CuFeMn2O6 in R3, no. 146; SevenNet-l3i5 (machine-learned potential); volume of the unit cell (hexagonal axes): 306.6 Å³; number of formula units Z: 3; volume per atom: 10.22 Å³
Bi2O2Se in I4/mmm; r2SCAN+D4; volume of the unit cell: 184.5 Å³; number of atoms in the cell: 10
BiTaO4 in Cmmm, no. 65; DFT-PBEsol; volume of the unit cell (12 atoms): 168.9 Å³
CsSnTeSe2 in P-1, no. 2; r2SCAN+rVV10; volume of the unit cell: 357.7 Å³; number of atoms in the cell: 10
SrPd2InGa2 in P-3m1, no. 164; DFT-r2SCAN; volume of the unit cell (6 atoms): 125.7 Å³; volume per atom: 20.95 Å³
NaCd2GaO4 in I-42m; DFT (LDA); volume of the unit cell: 225.3 Å³; number of atoms in the cell: 16
Ir2CoAl3 in P4/mmm, no. 123; r2SCAN+rVV10; volume of the unit cell: 76.08 Å³; number of atoms in the cell: 6
CaZrN2 in R-3m, no. 166; PET-OMAD-S (machine-learned potential); volume of the unit cell (hexagonal axes): 155.7 Å³; number of atoms in the cell: 12
CdHfN2 in I-42d, no. 122; MS-B86bl; volume of the unit cell (16 atoms): 251.9 Å³
Ba2ZnSi3 in Fmmm; DFT-r2SCAN; volume of the unit cell: 1240 Å³; number of atoms in the cell: 48
Na4Y3SbTe8 in R-3m; r2SCAN+rVV10; volume of the unit cell (hexagonal axes, Z = 3): 1496 Å³; volume per atom: 31.16 Å³
Tl2ZnI4 in P2_1, no. 4; DFT-PBE; volume of the unit cell (14 atoms): 604.1 Å³; volume per atom: 43.15 Å³
InTe2 in P-3m1, no. 164; r2SCAN+D3(BJ); volume of the unit cell (3 atoms): 89.32 Å³
CaTaB4 in P6/mmm, no. 191; DFT-PBEsol; volume of the unit cell: 61.14 Å³; number of formula units Z: 1
Nb2Mo4RuPt in Pmmm, no. 47; PET-OMat-S (machine-learned potential); volume of the unit cell: 129.2 Å³; number of atoms in the cell: 8; volume per atom: 16.15 Å³
TaB in Pnma, no. 62; r2SCAN+SOC; volume of the unit cell: 89.84 Å³; number of atoms in the cell: 8
KNaNd4Co4Si4 in P4mm, no. 99; r2SCAN+rVV10; volume of the unit cell: 331.1 Å³; number of formula units Z: 1
BaTiO3 in Amm2; DFT-r2SCAN; volume of the unit cell: 130.2 Å³; number of atoms in the cell: 10
VSSe in P3m1, no. 156; PBE+D3(BJ); volume of the unit cell: 213.5 Å³; number of formula units Z: 4; volume per atom: 17.79 Å³
ordered Sn0.2Si0.8 in Imm2, no. 44; DFT-r2SCAN; volume of the unit cell: 453.6 Å³; number of atoms in the cell: 20
MnRh2Ga2Al2 in P4mm, no. 99; DFT-r2SCAN; volume of the unit cell: 209.3 Å³; number of atoms in the cell: 14
PbMoF6 in R-3, no. 148; r2SCAN+U; volume of the unit cell (hexagonal axes): 402.2 Å³; number of atoms in the cell: 24; volume per atom: 16.76 Å³
K2HgNiF6 in Fm-3m, no. 225; PBE+U; volume of the unit cell (40 atoms): 646.8 Å³
Y4MnFe3O12 in P2_1/c, no. 14; DFT-HSE06; volume of the unit cell: 448.0 Å³; number of atoms in the cell: 40